| crystal | space group | system | theory | remark | result |
|---|---|---|---|---|---|
| MgFeIr4Ga2 | P4/mmm | - | r2SCAN | - | absorptive part ε2 of the interband dielectric function averaged from 800 to 2500 nm 19 |
| ordered MoIn0.5Ga0.5O4 | Imm2 | shear strain of +4.5% between the [001] and [010] directions | HSE06 | - | net magnetic moment μ 0.2 μB/atom |
| Zr3CoIr2Al3 | P-62m | - | r2SCAN | - | bare plasma frequency ωpl 2.88 eV; vF,rms 3.52 ×10⁵ m/s; ρλ 24.3 ×10⁻¹⁶ Ω m²; plasma frequency along the direction where it is lowest 2.17 eV; maximum plasma frequency 3.94 eV; best-axis ρλ 16.3 ×10⁻¹⁶ Ω m² |
| HgP2 | P4_32_12 | Se substitutional on P, crystallographic site 8b, atomic coordinates (0.02, 0.02, 0.63) | HSE06 | - | (−/+) defect level above the top of the valence band 1.44 eV; (−/+) defect level below the bottom of the conduction band 0.37 eV |
| Mn2N | P-31m | - | HSE06 | doubtful | volume 13 Å^3/atom |
| C2H3CuN4 | P2_1/c | - | r2SCAN+rVV10 shifted to the HSE06 gap | - | refractive index at 589 nm nearly normal to the bc plane 1.74; n at 589 nm along the indicatrix axis 6° from the crystallographic c axis 2.02; refractive index n along [010] at λ = 589 nm 2.03 |
| CaMgAu4O8 | I-4 | - | r2SCAN | - | net magnetic moment μ 0.0 μB/atom |
| Sr3As4 | Fdd2 | missing Sr atom, Wyckoff 8a (0, 0, 0), at the chemical potential limit that most favors the defect | r2SCAN+rVV10 with HSE06 band edges | - | formation energy in the -2 charge state with the Fermi level at the valence band maximum 3.13 eV |
| Zr2SnC MAX phase | - | - | vdW-DF2 | - | second-order elastic constant C33 203 GPa; second-order elastic constant C44 71.4 GPa; second-order elastic constant C66 66.7 GPa |
| Ti2ZnIn | I4/mmm | - | r2SCAN | - | density of electronic states at εF 0.27 per eV per atom |
| SmBi2O4Cl | P4/mmm | - | r2SCAN | 4f levels left out | slope of Eg versus pressure -21.3 meV/GPa; calculated volumetric deformation potential of the energy gap 1.44 eV; calculated direct-gap volume deformation potential aV 2.42 eV; bulk modulus −V(∂P/∂V) 67.9 GPa |
| ordered Hf0.5Zr0.5NbS4 | C2/m | neutral Zr on the Nb site, simulation box of 24 atoms | HSE06+D3(BJ) | - | density of states N(E) averaged over approximately EF ± 0.4 eV 0.245 states/eV per atom |
| FeIr3 | Cmmm | - | r2SCAN | - | single-crystal elastic constant C11 549 GPa; single-crystal elastic constant C12 241 GPa; single-crystal elastic constant C13 124 GPa; single-crystal elastic constant C22 480 GPa; single-crystal elastic constant C23 240 GPa; single-crystal elastic constant C33 583 GPa |
| antiperovskite Mg3SbN | - | - | r2SCAN | - | vibrational contribution to the free energy at 50 K 48 meV/atom; vibrational contribution to the free energy at 100 K 46 meV/atom; vibrational contribution to the free energy at 200 K 33 meV/atom; vibrational contribution to the free energy at 298 K 12 meV/atom; vibrational contribution to the free energy at 600 K -93 meV/atom; vibrational contribution to the free energy at 1000 K -290 meV/atom |
| Pd3Te2 | R32 | - | PBEsol + spin-orbit coupling | - | relative increase in electrical resistivity with temperature at 300 K 0.35 % per K; electrical resistivity at 77 K 2.9 μΩ cm; 8 nm wire resistivity at 300 K along the best of three axes 37 μΩ cm; current-weighted electron mean free path at 300 K 14 nm; Drude relaxation time at 300 K 22 fs; electronic thermal conductivity from the Wiedemann–Franz law at 300 K 45 W/m·K |
| ordered Hg0.25Cd0.75Te | I-42m | - | r2SCAN+rVV10 and r2SCAN | - | max. thickness-shear k² 0.4 %; thin-film piezo coefficient e31f (max.) 0.10 C/m²; maximum thin-film energy harvesting figure of merit 0.1 GPa |